First-principles data

| crystal | symmetry | theory | result | measured |
|---|---|---|---|---|
| Mg$_2$Pd$_4$Pt$_2$P | I4/mmm | r2SCAN | DOS at E$_F$ with SOC 0.40 per eV per atom | - |
| LiCeNi4 | F-43m | r2SCAN | absorptive part of the interband relative permittivity at 0.5 eV 72; absorptive part of the interband relative permittivity at 0.75 eV 60; absorptive part of the interband relative permittivity at 1 eV 55; absorptive part of the interband relative permittivity at 1.25 eV 35; absorptive part of the interband relative permittivity at 1.5 eV 34; absorptive part of the interband relative permittivity at 2 eV 24 | - |
| hexagonal Li2O2 | P63/mmc | PBE0 | formation energy -1.4 eV/atom | formation enthalpy -636 kJ/mol (298 K) |
| barium monouranate | Pbcm | r2SCAN with spin–orbit coupling | hole-band spin splitting 0.00 meV; linear spin-splitting coefficient for holes 0.00 eV Å; conduction-band spin splitting 0.00 meV; linear spin-splitting coefficient of the conduction band 0.00 eV Å | - |
| IrRh$_6$Zn | P4/mmm | r2SCAN | cell parameter a 3.800 Å; lattice constant c 7.618 Å; theoretical density 13.21 g/cm³; average nearest-neighbor distance 2.676 Å | - |
| Au$_2$Zn$_4$Ga | C2/m | r2SCAN | mean atoms-in-molecules (AIM) charge on Au -0.93 e; mean atoms-in-molecules (AIM) charge on Zn 0.39 e; mean atoms-in-molecules (AIM) charge on Ga 0.30 e | - |
| Na$_4$In$_2$Te$_3$ | R$\bar{3}$m | HSE06 | calculated direct band gap 1.62 eV; calculated band gap including spin-orbit coupling 1.48 eV | - |
| LaAsP$_4$ | P2$_1$/m | HSE06 | calculated VBM–CBM gap 0.6 eV | - |
| nickel (111) on top of beryllium aluminate (100) | - | r2SCAN+rVV10 with HSE06 band edges | n-type Schottky barrier 5.16 eV | - |
| La$_6$MoO$_{12}$ | R$\bar{3}$ | GW (G₀W₀@r2SCAN) | calculated VBM–CBM gap 4.2 eV | - |
| RuPt$_2$Ag | P4/mmm | HSE06 | calculated VBM–CBM gap 0.0 eV | - |
| LaRu$_2$Ga$_3$ | P6/mmm | r2SCAN | electron occupation of the 4s subshell per gallium atom 1.0; occupied Ga 4s band center relative to the Fermi level -7.00 eV; electron occupation of the 4p subshell per gallium atom 2.0; occupied Ga 4p band center relative to the Fermi level -3.66 eV | - |